According to PBEsol+DMFT, CaCoSb2 (space group P4/nmm) (at 2 GPa) has a maximum PM-phase persistent d-shell moment of 0.385 Bohr magnetons, a largest instantaneous d-electron local moment of 1.390 Bohr magnetons and a mass enhancement factor of 1.549.
At the PBEsol+DMFT level, Ni substituting for Pt (next to 12 Pt) in Pt7Sn (space group Fm-3m) (1 in 28) shows a maximum PM-phase persistent d-shell moment of 0.535 Bohr magnetons and a largest instantaneous d-electron local moment of 1.062 Bohr magnetons.
According to PBEsol+DMFT, IrCo<sub>4</sub> (space group I4/m) has a maximum PM-phase persistent d-shell moment of 0.668 Bohr magnetons, a largest instantaneous d-electron local moment of 1.620 Bohr magnetons and a mass enhancement factor of 2.037.
According to PBEsol+DMFT, RuCo<sub>7</sub> (space group P-6m2) has a maximum PM-phase persistent d-shell moment of 0.869 Bohr magnetons, a largest instantaneous d-electron local moment of 1.656 Bohr magnetons and a mass enhancement factor of 2.014.
According to PBEsol+DMFT, Mo<sub>Si</sub> in stannite-type Cu<sub>2</sub>HgSiTe<sub>4</sub> (1 out of 5) has a maximum PM-phase persistent d-shell moment of 1.853 Bohr magnetons and a largest instantaneous d-electron local moment of 2.411 Bohr magnetons.
At the PBEsol+DMFT level, TiRhNi<sub>2</sub> (space group I4/mmm) (at the lattice parameters of TiRhCu<sub>2</sub>) shows a maximum PM-phase persistent d-shell moment of 0.246 Bohr magnetons, a largest instantaneous d-electron local moment of 1.592 Bohr magnetons and a mass enhancement factor of 1.740.
At the PBEsol+DMFT level, PdZnO<sub>2</sub> (space group R-3m) (+3.6% [1-100]/[0001] shear strain) shows a maximum PM-phase persistent d-shell moment of 0.066 Bohr magnetons, a largest instantaneous d-electron local moment of 0.944 Bohr magnetons and a mass enhancement factor of 1.074.
According to PBEsol+DMFT, Hf<sub>3</sub>ZrRh<sub>2</sub> (space group P4mm) has a maximum PM-phase persistent d-shell moment of 0.082 Bohr magnetons and a largest instantaneous d-electron local moment of 1.224 Bohr magnetons.